Calculated properties

[GGA-PBEsol] Al2CuRu (Cmme): volume of the unit cell (Z = 4) = 210.1 Å³, volume per atom = 13.13 Å³
[GGA-PBEsol] La2Sc3P4As (Imm2): volume of the unit cell (Z = 2) = 439.5 Å³
[HSE06 hybrid DFT] Ag8Tl (I4/mmm): cell volume (Z = 2) = 333.0 Å³, volume per atom = 18.50 Å³
[EAM (force field)] Ta2W3 (Fmmm): unit cell volume = 332.2 Å³, number of atoms in the cell = 20
[r2SCAN meta-GGA] Cu2SnS4 (R-3m): unit cell volume (hexagonal axes) = 405.5 Å³, number of formula units Z = 3, volume per atom = 19.31 Å³
[r2SCAN meta-GGA] FLaMnSi (R-3m): unit cell volume (hexagonal axes, 24 atoms) = 480.2 Å³
[DFT-LDA] Au3Sn (P-6m2): unit-cell volume = 74.07 Å³, number of atoms in the cell = 4
[r2SCAN+rVV10] PtTi2 (I4/mmm): volume of the conventional unit cell = 94.61 Å³, number of formula units Z = 2